DFT results

tetragonal IrCoSrP<sub>2</sub> (space group I-4m2, No. 119) by r2SCAN meta-GGA => ε<sub>2</sub> at 3 eV excluding the intraband (Drude) term 9.4, ε<sub>2</sub> at 5 eV excluding the intraband (Drude) term 6.0
Co3B (space group Pnma) by r2SCAN meta-GGA => ε<sub>2</sub> at 0.5 eV excluding the intraband (Drude) term 108, ε<sub>2</sub> at 0.75 eV excluding the intraband (Drude) term 75, ε<sub>2</sub> at 1 eV excluding the intraband (Drude) term 54, ε<sub>2</sub> at 1.25 eV excluding the intraband (Drude) term 42, ε<sub>2</sub> at 1.5 eV excluding the intraband (Drude) term 31, ε<sub>2</sub> at 2 eV excluding the intraband (Drude) term 25
orthorhombic Al<sub>4</sub>Au<sub>3</sub>Ca<sub>2</sub>Si<sub>2</sub> (space group Cmmm, No. 65) by r2SCAN meta-GGA => ε<sub>2</sub> at 3 eV excluding the intraband (Drude) term 14, ε<sub>2</sub> at 5 eV excluding the intraband (Drude) term 6.2
tetragonal GaZnMg<sub>2</sub> (space group P4/mmm, No. 123) by r2SCAN meta-GGA => ε<sub>2</sub> at 3 eV excluding the intraband (Drude) term 15, ε<sub>2</sub> at 5 eV excluding the intraband (Drude) term 1.5
orthorhombic Al<sub>2</sub>GaRhSc<sub>3</sub>Si<sub>2</sub> (space group Amm2, No. 38) by r2SCAN meta-GGA => ε<sub>2</sub> at 3 eV excluding the intraband (Drude) term 17, ε<sub>2</sub> at 5 eV excluding the intraband (Drude) term 9.6
monoclinic Y<sub>6</sub>N<sub>5</sub> (space group C2/m, No. 12) by r2SCAN meta-GGA => ε<sub>2</sub> at 0.5 eV excluding the intraband (Drude) term 11, ε<sub>2</sub> at 0.75 eV excluding the intraband (Drude) term 9.9, ε<sub>2</sub> at 1 eV excluding the intraband (Drude) term 7.8, ε<sub>2</sub> at 1.25 eV excluding the intraband (Drude) term 6.1, ε<sub>2</sub> at 1.5 eV excluding the intraband (Drude) term 4.5, ε<sub>2</sub> at 2 eV excluding the intraband (Drude) term 3.2
tetragonal Ru<sub>4</sub>Sc<sub>5</sub>La (space group P4/mmm, No. 123) by r2SCAN meta-GGA => ε<sub>2</sub> at 0.5 eV excluding the intraband (Drude) term 104, ε<sub>2</sub> at 0.75 eV excluding the intraband (Drude) term 43, ε<sub>2</sub> at 1 eV excluding the intraband (Drude) term 20, ε<sub>2</sub> at 1.25 eV excluding the intraband (Drude) term 12, ε<sub>2</sub> at 1.5 eV excluding the intraband (Drude) term 12, ε<sub>2</sub> at 2 eV excluding the intraband (Drude) term 13
orthorhombic MoZr<sub>2</sub>Ge<sub>6</sub> (space group C222, No. 21) by r2SCAN meta-GGA => ε<sub>2</sub> at 3 eV excluding the intraband (Drude) term 24, ε<sub>2</sub> at 5 eV excluding the intraband (Drude) term 15
orthorhombic Tl<sub>4</sub>CsSb<sub>2</sub> (space group Cmmm, No. 65) by r2SCAN+rVV10 => ε<sub>2</sub> at 0.5 eV excluding the intraband (Drude) term 20, ε<sub>2</sub> at 0.75 eV excluding the intraband (Drude) term 25, ε<sub>2</sub> at 1 eV excluding the intraband (Drude) term 32, ε<sub>2</sub> at 1.25 eV excluding the intraband (Drude) term 27, ε<sub>2</sub> at 1.5 eV excluding the intraband (Drude) term 27, ε<sub>2</sub> at 2 eV excluding the intraband (Drude) term 20
trigonal Zn<sub>6</sub>AuZr<sub>2</sub> (space group P-3m1, No. 164) by r2SCAN meta-GGA => ε<sub>2</sub> at 0.5 eV excluding the intraband (Drude) term 85, ε<sub>2</sub> at 0.75 eV excluding the intraband (Drude) term 62, ε<sub>2</sub> at 1 eV excluding the intraband (Drude) term 41, ε<sub>2</sub> at 1.25 eV excluding the intraband (Drude) term 30, ε<sub>2</sub> at 1.5 eV excluding the intraband (Drude) term 22, ε<sub>2</sub> at 2 eV excluding the intraband (Drude) term 18
Eu3Rh8B6 (space group Fmmm) by r2SCAN meta-GGA => ε<sub>2</sub> at 0.5 eV excluding the intraband (Drude) term 42, ε<sub>2</sub> at 0.75 eV excluding the intraband (Drude) term 34, ε<sub>2</sub> at 1 eV excluding the intraband (Drude) term 28, ε<sub>2</sub> at 1.25 eV excluding the intraband (Drude) term 27, ε<sub>2</sub> at 1.5 eV excluding the intraband (Drude) term 25, ε<sub>2</sub> at 2 eV excluding the intraband (Drude) term 18
perovskite PdSrH<sub>3</sub> by r2SCAN meta-GGA => ε<sub>2</sub> at 0.5 eV excluding the intraband (Drude) term 14, ε<sub>2</sub> at 0.75 eV excluding the intraband (Drude) term 14, ε<sub>2</sub> at 1 eV excluding the intraband (Drude) term 3.4, ε<sub>2</sub> at 1.25 eV excluding the intraband (Drude) term 1.3, ε<sub>2</sub> at 1.5 eV excluding the intraband (Drude) term 0.61, ε<sub>2</sub> at 2 eV excluding the intraband (Drude) term 0.16
orthorhombic TiCr<sub>2</sub>BiO<sub>8</sub> (space group Cmmm, No. 65) by r2SCAN+U => ε<sub>2</sub> at 0.5 eV excluding the intraband (Drude) term 9.4, ε<sub>2</sub> at 0.75 eV excluding the intraband (Drude) term 4.7, ε<sub>2</sub> at 1 eV excluding the intraband (Drude) term 2.2, ε<sub>2</sub> at 1.25 eV excluding the intraband (Drude) term 1.9, ε<sub>2</sub> at 1.5 eV excluding the intraband (Drude) term 1.3, ε<sub>2</sub> at 2 eV excluding the intraband (Drude) term 2.9
tetragonal Ga<sub>4</sub>Ni<sub>3</sub>MgLa<sub>2</sub> (space group P-4m2, No. 115) by r2SCAN meta-GGA => ε<sub>2</sub> at 0.5 eV excluding the intraband (Drude) term 95, ε<sub>2</sub> at 0.75 eV excluding the intraband (Drude) term 51, ε<sub>2</sub> at 1 eV excluding the intraband (Drude) term 33, ε<sub>2</sub> at 1.25 eV excluding the intraband (Drude) term 24, ε<sub>2</sub> at 1.5 eV excluding the intraband (Drude) term 20, ε<sub>2</sub> at 2 eV excluding the intraband (Drude) term 14
Mg3Zn2Ga2 (space group Immm) by r2SCAN meta-GGA => ε<sub>2</sub> at 3 eV excluding the intraband (Drude) term 14, ε<sub>2</sub> at 5 eV excluding the intraband (Drude) term 2.4
TaZn2Ga (space group P4/mmm) by r2SCAN meta-GGA => ε<sub>2</sub> at 0.5 eV excluding the intraband (Drude) term 14, ε<sub>2</sub> at 0.75 eV excluding the intraband (Drude) term 13, ε<sub>2</sub> at 1 eV excluding the intraband (Drude) term 10, ε<sub>2</sub> at 1.25 eV excluding the intraband (Drude) term 10, ε<sub>2</sub> at 1.5 eV excluding the intraband (Drude) term 12, ε<sub>2</sub> at 2 eV excluding the intraband (Drude) term 14